When Zr3AlC in Pm-3m is calculated with r2SCAN, the unit-cell volume is 92.25 Å³, the number of formula units Z is 1 and the volume per atom is 18.45 Å³. We ran PET-OMat-S (machine-learned potential) on CoIrGeSi3 in Cm and found that its unit-cell volume (Z = 2) is 177.7 Å³. When tetragonal LaC2 in I4/mmm is calculated with SevenNet-0 (machine-learned potential), the unit-cell volume is 102.7 Å³ and the number of formula units Z is 2. We ran AM05 on LiNi3Cu3Ge in Amm2 and found that its unit-cell volume (16 atoms) is 178.8 Å³. We ran PBEsol on La3As2Se in Immm and found that its unit-cell volume is 337.3 Å³ and its number of atoms in the cell is 12. We ran r2SCAN+rVV10 on AgSnSe2 in R-3m and found that its unit-cell volume (hexagonal axes) is 271.9 Å³, its number of formula units Z is 3 and its volume per atom is 22.66 Å³. We ran r2SCAN+rVV10 on Tl2C2O4 (thallium oxalate) in P2_1/c and found that its unit-cell volume (Z = 2) is 244.0 Å³. We ran MACE-MPA-0 (machine-learned potential) on BaSrCuSi2O7 in P21 and found that its unit-cell volume is 362.0 Å³ and its number of formula units Z is 2. We ran PBEsol on Na2TlInCl4 in Imma and found that its unit-cell volume (Z = 4) is 849.0 Å³ and its volume per atom is 26.53 Å³. When Ag2CdSnS4 in I-42m is calculated with MACE-MPA-0 (machine-learned potential), the unit-cell volume is 404.9 Å³ and the number of atoms in the cell is 16. We ran MACE-MPA-0+D3(BJ) (machine-learned potential) on P8Se11O in P1 and found that its unit-cell volume is 492.1 Å³ and its number of atoms in the cell is 20. When Li2CdCl4 in Imma is calculated with r2SCAN+rVV10, the unit-cell volume (Z = 4) is 589.7 Å³. We ran PBE on GaAl3PAs3 in R3m and found that its unit-cell volume (hexagonal axes) is 549.2 Å³ and its number of formula units Z is 3. We ran r2SCAN on Cu7Ag in Fm-3m and found that its unit-cell volume (Z = 4) is 391.4 Å³ and its volume per atom is 12.23 Å³. We ran HSE06 on SrPdRhGe2 in I-4m2 and found that its unit-cell volume (10 atoms) is 193.9 Å³. We ran SevenNet-0 (machine-learned potential) on ScLi4Sn in F-43m and found that its unit-cell volume (Z = 4) is 414.7 Å³.